AuClS [P-1] by rev-vdW-DF2 => volume of the unit cell (6 atoms) 144.4 Å³
MoNi4Pd2Zn [P-4m2] by MACE-MPA-0 (machine-learned potential) => volume of the unit cell 103.1 Å³, number of atoms in the cell 8, volume per atom 12.88 Å³
FeMgO4Si olivine by PBE+U => volume of the unit cell 310.0 Å³, number of formula units Z 4
AlMg3Y3Zn2 [P-62m] by AM05 (remark: doubtful: it relaxed to a cell whose proportions differ from the given one's by over 8%) => volume of the unit cell 200.6 Å³, number of atoms in the cell 9, volume per atom 22.29 Å³
AsScSe [I4/mmm] by SOGGA11 => volume of the unit cell (Z = 4) 235.0 Å³, volume per atom 19.58 Å³
CsCl-type LaZn by r²SCAN => volume of the unit cell (Z = 1) 52.85 Å³
Suzuki-type Cl8MnNa6 by GGA-PBE => volume of the unit cell 1456 Å³, number of atoms in the cell 60
H2K2Se [C2/c] by r2SCAN+SOC => volume of the unit cell 456.3 Å³, number of atoms in the cell 20
CSiSn [Imm2] by HSE => volume of the unit cell (12 atoms) 203.4 Å³
Al8Co4NiPt2Ti [Imm2] by GGA-PBE => volume of the unit cell (32 atoms) 420.2 Å³
PdTi3 [Pm-3m] by MACE-MPA-0 (machine-learned potential) => volume of the unit cell (Z = 1) 65.36 Å³, volume per atom 16.34 Å³
CoCuGe4Mn2Y2 [C222] by r²SCAN => volume of the unit cell (Z = 2) 341.6 Å³